DFT results

Calculations on tetragonal Co₄Y (I4/mmm, #139) with r²SCAN+SOC yield a spin magnetization of 1.05 T. Calculations on a-Ti₀.₈Zr₀.₂O₂ in contact with SiGe₃ with r²SCAN with hybrid band edges (remark: a learned potential made the glass; this method failed its lab check) yield a conduction-band edge of Ti₀.₈Zr₀.₂O₂ above that of SiGe₃ of 0.874 eV and a valence-band edge of SiGe₃ above that of Ti₀.₈Zr₀.₂O₂ of 3.089 eV. With r²SCAN+rVV10 shifted to the HSE06 gap, we obtain for Rb2Sc2PaS6 (C2/m) a refractive index along the b axis at 589 nm of 2.07, a real part of the refractive index at 589 nm with the electric field 3° off the a axis of 2.08 and a 589 nm index of refraction with vibration direction nearly normal to (001) of 2.10. With r²SCAN+D3(BJ), we obtain for orthorhombic AuAgRuO₅ (Imm2, #44) a volume per atom of 14 A^3/atom. Calculations on I4122 CdAs2(100) on R-3 ZnPdF6(01-12) with r²SCAN+rVV10 with HSE06 band edges yield a valence-band edge of CdAs₂ above that of ZnPdF₆ of 2.91 eV and a conduction-band edge of CdAs₂ above that of ZnPdF₆ of -0.08 eV. With r2SCAN meta-GGA, we obtain for a Va_Pd⁰ center in Heusler AlHfPd₂ (Fm-3m, #225) (palladium-rich environment) a defect formation enthalpy ΔH_f of 1.7 eV. With r2SCAN meta-GGA, we obtain for orthorhombic Co₃V₅Y (Pmm2, #25) a volume per atom of 14 A^3/atom. Calculations on Ni3Ge (Fm-3m) with r2SCAN meta-GGA yield a Ni 3d PDOS at E_F (states/eV/Ni atom) of 0.71, a Ge 4s PDOS at E_F (states/eV/Ge atom) of 0.042 and a Ge 4p PDOS at E_F (states/eV/Ge atom) of 0.31. Calculations on orthorhombic tridymite (SiO₂) (C222₁, #20) (+1% biaxial strain parallel to (001), zero out-of-plane strain) with DFT (PBEsol) yield an elastic strain energy of 0.556 meV atom⁻¹ and a direction-averaged in-plane stress σ_ip (positive for tension) of 0.582 GPa. With r2SCAN meta-GGA, we obtain for tetragonal BiInPt₂Ti₂ (I-42d, #122) (T = 600 K) a size of cubic forces relative to harmonic forces in per cent for classical thermal motion of 22, a 100 × τ_4ph⁻¹/τ_total⁻¹ for heat-carrying modes of 10 and a percentage of lattice thermal conductivity from wave-like tunnelling of 4. With r2SCAN meta-GGA, we obtain for orthorhombic Zn₁₀Ni₂Ca (Fmmm, #69) a Ca 3d PDOS at E_F (states/eV/Ca atom) of 0.71, a Ni 3d PDOS at E_F (states/eV/Ni atom) of 0.54 and a Zn 3d PDOS at E_F (states/eV/Zn atom) of 0.009. Calculations on GdScH2Cl4 (P-6m2) with r²SCAN+rVV10 yield a 5d orbital population per Gd atom (occupied states) of 1.9, a 4f orbital population per Gd atom (occupied states) of 7.1, a Gd 4f-band center vs. VBM (occupied states) of -3.37 eV, a 3d orbital population per Sc atom (occupied states) of 1.6, a 1s orbital population per H atom (occupied states) of 1.2 and a H 1s-band center vs. VBM (occupied states) of -2.40 eV. With r2SCAN meta-GGA, we obtain for monoclinic CdPbSrO₂Cl₂ (Cm, #8) a computed smallest direct gap including spin–orbit coupling (SOC) of 3.17 eV. Calculations on CaTiPd2 (P4/mmm) with MS-PBEl yield an electronic DOS in a window of about ±0.2 eV centered on the Fermi energy of 0.698 states/eV per atom. Calculations on Fr2YbAgCl6 (Fm-3m) with r²SCAN+rVV10 yield a V_zz at the Fr nucleus of -0.132 ×10²¹ V/m², a Fr quadrupolar asymmetry parameter η_Q of 0.00, a V_zz at the Ag nucleus of -0.48 ×10²¹ V/m², an Ag quadrupolar asymmetry parameter η_Q of 0.00, a V_zz at the Cl nucleus of 7.29 ×10²¹ V/m² and a Cl quadrupolar asymmetry parameter η_Q of 0.06. With HSE06 hybrid DFT, we obtain for LaPd2Al2 (P4/nmm) (+1% biaxial strain in the (001) plane) an electronic DOS in a window of about ±0.2 eV centered on the Fermi energy of 0.473 states/eV per atom, an elastic strain energy of 1.243 meV atom⁻¹ and a direction-averaged in-plane stress σ_ip (positive for tension) of 1.214 GPa.